When BAs grown in a hydrogen ambient (10^−2 bar, 750 °C, anion share 1) with Be at a doping level of 10^19.3 cm⁻³ and given a post-growth anneal at 750 °C is calculated with HSE (25% exact exchange, 33% in cubic BN) defect energies in mass action (remark: an upper limit), the log₁₀ of the concentration of compensating charges in cm⁻³ is 12.
We ran VASP (PBEsol with hybrid band edges) on WS₂ containing 10^20.68 Nb atoms/cm³, grown at 950 °C and anion richness 0.9 (0 = anion-poor, 1 = anion-rich) (remark: an upper limit) and found that its log₁₀ of the concentration of compensating charges in cm⁻³ is 12.
We ran VASP (PBEsol with hybrid band edges) on the 4H polytype of SiC containing 10^18 Be dopant atoms/cm³ after growth at 1900 °C in a 10^0 bar hydrogen ambient with anion share 0.8 (remark: hydrogen from H2 or its compound with the anion, whichever gives it the lower chemical potential) and found that its log₁₀ of the concentration of compensating charges in cm⁻³ is 16.98 and its thermodynamic supersaturation is -0.0609 eV.
We ran VASP (PBEsol) on WSe₂ containing 10^20.6 Ta atoms/cm³, grown at 950 °C and anion richness 0.6 (0 = anion-poor, 1 = anion-rich) (remark: an upper limit) and found that its log₁₀ of the concentration of compensating charges in cm⁻³ is 12.
We ran HSE (33% exact exchange) defect energies in mass action on SnO containing 10^17.5 Li atoms/cm³, grown at 400 °C and anion richness 1 (0 = anion-poor, 1 = anion-rich) (remark: an upper limit) and found that its log₁₀ of the concentration of compensating charges in cm⁻³ is 12.